Simulation summary

With DFT (r2SCAN), we obtain for In2WO6 (P42/mnm, No. 136) (at 600 kelvin) a frequency at which the normalised accumulated lattice thermal conductivity for 100 nm crystallites reaches 50% of 84 cm-1 and a frequency at which the normalised accumulated lattice thermal conductivity for 100 nm crystallites reaches 90% of 202 cm-1.